Simulation summary

| Formula | Symmetry | Method | Result |
|---|---|---|---|
| CdTe | Pbca | r²SCAN+rVV10 | unit cell volume (16 atoms) 559.0 Å³ |
| FeNiSi2 | P4/mmm | PBEsol | unit cell volume 42.50 Å³; number of atoms in the cell 4 |
| Ag8Al | I4/mmm | HSE06 | unit cell volume 313.1 Å³; number of atoms in the cell 18; volume per atom 17.40 Å³ |
| MgRuIrSn | F-43m | LDA | unit cell volume 239.9 Å³; number of atoms in the cell 16 |
| ordered Ge0.2Si0.8C | P3m1 | GFN1-xTB (tight binding) | unit cell volume (10 atoms) 114.8 Å³ |
| K2AgAs | Cmcm | HSE06 | unit cell volume 488.0 Å³; number of formula units Z 4; volume per atom 30.50 Å³ |
| Fe3Co3AsP2 | Imm2 | r2SCAN | unit cell volume 234.2 Å³; number of atoms in the cell 18; volume per atom 13.01 Å³ |
| Sn2GeSe6 | R-3 | r²SCAN+D3(BJ) | unit cell volume (hexagonal axes, Z = 3) 678.5 Å³ |
| Al2BAs3 | I-4m2 | PBEsol | unit cell volume (12 atoms) 235.5 Å³ |
| K2TiSnO4 | Pmmn | r2SCAN | unit cell volume 283.4 Å³; number of atoms in the cell 16; volume per atom 17.71 Å³ |
| Zr27O49 | P3m1 | MACE-MPA-0 (machine-learned potential) | unit cell volume 913.1 Å³; number of formula units Z 1 |
| In3GaSe2S2 | P3m1 | PET-OMat-S+D3(BJ) (machine-learned potential) | unit cell volume (8 atoms) 213.1 Å³; volume per atom 26.64 Å³ |
| AuTl | Pnma | HSE06 | unit cell volume (8 atoms) 194.2 Å³ |
| InAlSe3 | P61 | HSE06 | unit cell volume 823.2 Å³; number of atoms in the cell 30 |
| Re3Ni7 | C2/m | r2SCAN | unit cell volume 235.0 Å³; number of atoms in the cell 20 |
| W2TaN3 | Immm | PBEsol | unit cell volume (Z = 2) 122.3 Å³ |
| BaSb2 | Pa-3 | PET-OMat-S (machine-learned potential) | unit cell volume (12 atoms) 570.7 Å³; volume per atom 47.56 Å³ |
| KCaF3 fluoroperovskite | Pm-3m | r2SCAN | unit cell volume 86.70 Å³; number of atoms in the cell 5; volume per atom 17.34 Å³ |
| CdCuZnTe3 | Imm2 | PBEsol | unit cell volume (Z = 2) 342.2 Å³ |
| W2Mo2S3Se5 | P3m1 | PET-OMAD-S+D3(BJ) (machine-learned potential) | unit cell volume (12 atoms) 213.7 Å³ |
| TaNbN2 | C2 | PBE | unit cell volume 350.0 Å³; number of formula units Z 8 |
| SrGa6 | P4/nbm | PBEsol | unit cell volume (14 atoms) 283.6 Å³ |
| ZrSiC2 | P-4m2 | r2SCAN | unit cell volume 53.16 Å³; number of formula units Z 1 |
| Cd5HgSe6 | P31m | PBEsol | unit cell volume (12 atoms) 340.5 Å³; volume per atom 28.38 Å³ |
| Ti2Ni | I4/mcm | r2SCAN | unit cell volume (12 atoms) 176.3 Å³ |
| MgPbSnS3 | P3m1 | MACE-MPA-0 (machine-learned potential) | unit cell volume 140.2 Å³; number of atoms in the cell 6; volume per atom 23.37 Å³ |
| SnSi5GeC5 | Pm | r2SCAN | unit cell volume 152.3 Å³; number of atoms in the cell 12; volume per atom 12.69 Å³ |
| KCrSe2 | Fd-3m | PBE | unit cell volume 1504 Å³; number of formula units Z 16; volume per atom 23.50 Å³ |
| Au6In2Ga | P-3m1 | r2SCAN | unit cell volume (9 atoms) 190.7 Å³ |
| BaAu2SnSe4 | P-42_1c | r2SCAN | unit cell volume (Z = 2) 470.1 Å³ |
| W2NbSe6 | Cm | rev-vdW-DF2 | unit cell volume 375.5 Å³; number of formula units Z 2; volume per atom 20.86 Å³ |
| Al6P5As | P3m1 | GFN1-xTB (tight binding) | unit cell volume 257.5 Å³; number of formula units Z 1 |